Calculated properties

Task: estimate the r²SCAN result for Tb2CoGe2 (C2/m).
Answer: largest spin moment within a sphere without 4f moments 1.12 μB

Q: What does r2SCAN+rVV10 give for AgCuSn2Te4 (Fmm2, #42)?
A: The mean Bader charge (Ag) is 0.18 e, the mean Bader charge (Cu) is 0.24 e, the mean Bader charge (Sn) is 0.68 e and the mean Bader charge (Te) is -0.45 e.

Task: estimate the r²SCAN result for a self-trapped hole in Ag7TaS6 (Pc) (remark: no self-trapped carrier was found).
Answer: trapping energy 0.00 eV

Task: estimate the r²SCAN result for Mg2Pd3Au2 (C2/m).
Answer: elastic constant (C11) 179 GPa, elastic constant (C12) 112 GPa, elastic constant (C13) 91.4 GPa, elastic constant (C22) 168 GPa, elastic constant (C23) 111 GPa and elastic constant (C33) 187 GPa

Q: What does r2SCAN+rVV10 give for Mg2Sb3(BF4)4F9 (P1, #1)?
A: The density is 3.61 g/cm³, the energy above competing phases is 25 meV/atom and the cohesive energy is 4.75 eV/atom.

Q: What does HSE give for SrYbPBr (R3m, #160)?
A: The computed least direct gap is 1.35 eV, the computed band gap with spin-orbit coupling is 0.75 eV and the computed least direct gap with spin-orbit coupling is 0.81 eV.

Q: What does r²SCAN give for the (01-1) surface of Ac2Ge2O7 (P-1)?
A: The surface energy is 0.91 J/m2.

Task: estimate the r²SCAN result for HfNbNiSi2 (C2/m, #12).
Answer: elastic constant (C44) 132 GPa, elastic constant (C55) 111 GPa, elastic constant (C66) 117 GPa, elastic constant (C15) 12.1 GPa, elastic constant (C25) 1.8 GPa and elastic constant (C35) 0.7 GPa